DFT results

Compound; Symmetry; Functional; Remark; net magnetisation per formula unit [μB]
CsFeMoF₆; C2, No. 5; r2SCAN+U; -; 0.00
VSSe; P-6m2, No. 187; DFT (PBE); another spin order may be lower; 0.80